GaInSbAs (R3m) by SevenNet-0 (machine-learned potential) => unit cell volume (hexagonal axes) 357.6 Å³, number of formula units Z 3
Hf4SiC2 (Cmcm) by DFT (r2SCAN) => cell volume (28 atoms) 431.5 Å³
Mo$_{2}$Co (Fmmm) by vdW-DF-cx => cell volume 163.6 Å³, number of formula units Z 4, volume per atom 13.63 Å³
Ti$_{2}$PbBaO$_{6}$ (P4/mmm) by WC => cell volume 123.4 Å³, number of atoms in the cell 10, volume per atom 12.34 Å³
Sn$_{2}$AuAgSc$_{2}$S$_{8}$ (Imm2) by DFT (r2SCAN) => cell volume V (Z = 2) 618.9 Å³
SbNbS$_{4}$ (P-6m2) by rVV10 => unit-cell volume 130.9 Å³, number of atoms in the cell 6, volume per atom 21.82 Å³
InCsCl$_{4}$ (P4$_{2}$/nmc) by PET-OMat-S+D3(BJ) (machine-learned potential) => unit cell volume 453.8 Å³, number of atoms in the cell 12
NbTlOCl$_{4}$ (Pbca) by r²SCAN+rVV10 => cell volume V (Z = 8) 1448 Å³, volume per atom 25.85 Å³
LuZnBePO$_{4}$F$_{4}$ (Cm) by DFT (r2SCAN) => unit cell volume (Z = 2) 292.6 Å³
Ni$_{2}$LaP$_{2}$ (I4/mmm) by r²SCAN+rVV10 => conventional cell volume (Z = 2) 152.7 Å³
Ra2ZrTiO6 (Pmm2) by r²SCANh => conventional cell volume 144.3 Å³, number of formula units Z 1
Al$_{3}$O$_{4}$Cl (R-3) by r²SCAN+rVV10 => unit cell volume (hexagonal axes, Z = 6) 817.4 Å³
AlIn$_{3}$As$_{2}$P$_{2}$ (P3m1) by hybrid DFT (HSE06) => unit-cell volume 205.1 Å³, number of formula units Z 1
Al$_{2}$La$_{2}$Ge (Cmcm) by DFT (r2SCAN) => unit-cell volume (Z = 4) 517.8 Å³
BaIr2GeSi (P4/nmm) by DFT (r2SCAN) => unit cell volume (Z = 2) 208.8 Å³
CaSb (P6$_{3}$/mmc) by PET-MAD-S 1.6 (machine-learned potential) => volume of the conventional unit cell (4 atoms) 129.4 Å³
manganese diantimonide (I2$_{1}$2$_{1}$2$_{1}$) by r²SCAN+rVV10 => unit cell volume (12 atoms) 335.5 Å³
NiW (P4/mmm) by DFT (r2SCAN) => volume of the conventional unit cell 26.26 Å³, number of formula units Z 1, volume per atom 13.13 Å³
BiAsSe$_{2}$S (C2/m) by MACE-MPA-0+D3(BJ) (machine-learned potential) => unit cell volume (Z = 4) 491.3 Å³, volume per atom 24.57 Å³
Ta$_{2}$NiGe$_{2}$ (C2/m) by MACE-MPA-0 (machine-learned potential) => volume of the unit cell 303.3 Å³, number of atoms in the cell 20
W$_{2}$PaBaN$_{6}$ (P4/mmm) by r²SCAN+rVV10 => volume of the conventional unit cell 151.4 Å³, number of formula units Z 1
Sr2Pd4As2BiP (P4mm) by DFT (r2SCAN) => conventional cell volume (10 atoms) 208.9 Å³, volume per atom 20.89 Å³
Pd6InSn (P-6m2) by MACE-MPA-0 (machine-learned potential) => volume of the conventional unit cell (Z = 1) 132.5 Å³
Mo2Te3 (C2/m) by r²SCAN+rVV10 => cell volume V 502.6 Å³, number of formula units Z 4
Cd$_{4}$Mg$_{2}$Na$_{3}$P$_{5}$ (R-3m) by DFT (r2SCAN) => unit cell volume (hexagonal axes) 912.7 Å³, number of atoms in the cell 42
Ag$_{3}$IrSr$_{4}$ (R-3m) by DFT (LDA) => unit-cell volume (hexagonal axes, 24 atoms) 588.0 Å³
In$_{6}$Cu$_{7}$AcO$_{14}$ (R-3) by r²SCANh => unit cell volume (hexagonal axes, Z = 3) 1203 Å³
Rb2AuCl (R-3m) by DFT (r2SCAN) => unit cell volume (hexagonal axes) 468.4 Å³, number of formula units Z 3
WSiC$_{2}$ (P3m1) by DFT-PBE => unit cell volume 93.71 Å³, number of formula units Z 2
Mg2O (P-6m2) by DFT (r2SCAN) => unit cell volume 80.64 Å³, number of formula units Z 2
Pb6SnSTe6 (R3m) by GFN1-xTB (tight binding) => volume of the conventional unit cell (hexagonal axes) 1188 Å³, number of atoms in the cell 42
PdRuHf$_{2}$As$_{2}$ (I-42d) by DFT (r2SCAN) => unit-cell volume (Z = 4) 447.1 Å³